We ran r2SCAN+rVV10 on K2YAcSe4 (P2/m) and found that its formation energy per atom is -2.06 eV per atom.
When AgMg(SO4)2 (P2_1/c) is calculated with HSE06, the computed band gap Eg is 2.22 eV.
We ran HSE06+SOC on Ba2BiSbS5 (Cmc2_1) and found that its undoped Seebeck coefficient α at 300 K (scattering rate ∝ DOS) is -264 uV/K, its undoped Seebeck coefficient α at 600 K (scattering rate ∝ DOS) is -83 uV/K and its undoped Seebeck coefficient α at 900 K (scattering rate ∝ DOS) is -6 uV/K.
We ran r2SCAN with HSE06 band edges on a vacant Sn site (Va_{Sn}) in SrSnV2O8 (C2/c) (in the growth that favours it most) (remark: further charges may be stable) and found that its E_form at the VBM (q = +3) is 4.02 eV, its E_form at the VBM (q = +2) is 4.34 eV, its E_form at the VBM (q = +1) is 5.07 eV, its E_form at the VBM (q = 0) is 6.48 eV, its E_form at the VBM (q = -1) is 8.39 eV and its E_form at the VBM (q = -2) is 11.27 eV.
We ran HSE06 on BiSc3(BO3)4 (R32) and found that its formation energy per atom is -2.85 eV per atom.
We ran HSE06 on substitutional Cl on the O site (Cl_{O}) in zircon-type yttrium orthoarsenate (I4_1/amd) and found that its charge-state transition level (+1/−1) referenced to the VBM is 3.65 eV and its charge-state transition level (+1/−1) under the CBM is 2.46 eV.
When sodium yttrium oxide (C2/c) is calculated with r2SCAN, the computed band gap Eg is 5.06 eV.
We ran r2SCAN on Mg2Ni3Al (R-3m) and found that its plasma energy ħω_p along a is 3.4 eV and its c-axis plasma frequency is 5.0 eV.
When D022 vanadium trialuminide (+2.25% shear strain between [100] and [001]) is calculated with TM, the mean density of states in a window of roughly ±0.2 eV centred on EF is 0.235 states/eV per atom, the Fermi velocity averaged over the Fermi surface is 1.995 10⁵ m/s, the energy difference ΔE with respect to the unstrained lattice is 2.797 meV atom⁻¹ and the shearing stress (τ) is 2.446 GPa.
We ran r2SCAN+rVV10 on MnTaTe5 (Cmcm) and found that its exfoliation energy is 21.2 meV/Å², its E_exf is 87 meV atom⁻¹, its monolayer density of states at the Fermi level is 0.15 per eV per atom, its monolayer WF is 4.85 eV and its single-layer thickness (outermost atoms, center to center) is 4.40 Å.
We ran r2SCAN+rVV10 with HSE06 band edges on a δ-Ni2Si(100) contact on wurtz-stannite Cu2CdSiSe4(010) (remark: this method failed a lab check: a barrier's change between two metals on one substrate) and found that its n-type Schottky barrier is 0.70 eV and its p-type Schottky barrier is 0.88 eV.
When yttrium platinum antimonide (F-43m) (temperature: 300, bands: hse06, carriers: holes, doping: 19) is calculated with strained cells' levels (r2SCAN, without spin-orbit coupling), the deformation potential constant for holes is 2.1 eV.
When La2Rh5Zn2Sn (P4/mbm) is calculated with r2SCAN, the mean ε2 over 800–2500 nm (interband only, no Drude term) is 26.
When Heusler LuPd2Sn (+2.25% shear strain between [001] and [110]) is calculated with r2SCAN (remark: without LO-TO splitting), the maximum zone-center phonon frequency (no LO-TO splitting) is 145 cm^-1.
When ordered BaHf0.5Zr0.5S3 (Fm-3m) is calculated with r2SCAN+rVV10, the elastic stiffness C11 is 167 GPa, the elastic stiffness C12 is 39.2 GPa and the elastic stiffness C44 is 37.0 GPa.
When AuGeTe (P2_1/c) is calculated with r2SCAN+rVV10, the abs. cross section per particle volume (small sphere in water, 400–700 nm) is 12 μm²/μm³ and the abs. cross section per particle volume (small sphere in water, 700–1350 nm) is 4.6 μm²/μm³.
When rock-salt radium oxide is calculated with r2SCAN, the calculated density is 8.54 g/cm^3, the formation energy with respect to competing phases is -548 meV atom⁻¹ and the cohesive energy (E_coh) is 4.68 eV per atom.
When La6Sb3P2Te (C2/m) is calculated with r2SCAN+rVV10, the product of resistivity and electron mean free path along the least favourable axis is 56.6 ×10⁻¹⁶ Ω m².
When the K3(CO3)F(10-14) surface (R-3c) (outermost layer K, subsurface O) is calculated with r2SCAN, the outward relaxation of surface K atoms relative to the slab center is -0.21 Å.
When Ta3WMo (C2/m) is calculated with r2SCAN, the formation energy per atom is -0.14 eV per atom.
We ran r2SCAN+rVV10 on CsRb2PaCl8 (P2/m) and found that its formation energy per atom is -2.21 eV per atom.
When the NbPtSi/AlGaSb2(001) interface is calculated with r2SCAN, the areal energy density of the interface is 1.07 J m⁻².
We ran r2SCAN with HSE06 band edges on substitutional Li on the Sr site (Li_{Sr}) in strontium metavanadate (C2/m) (in the growth that favours it most) (remark: further charges may be stable; The perfect crystal gains by a distortion that a defect or a carrier set off in another calculation, so it is probably unstable at 0 K, and these numbers are for the undistorted form) and found that its defect formation energy E^f for a mid-gap Fermi level is 0.58 eV.
We ran r2SCAN on the Cu2CdSnSeS3(0 1 0) surface (Cm) (outermost layer CdSnSeS, subsurface CuS, from the bulk band edges) and found that its surface electron affinity (EA) is 5.03 eV.